Within r²SCAN+U, cubic FeCsO2 is found to have a D_calc of 4.71 g/cm³ and a formation energy with respect to competing phases of 23 meV per atom.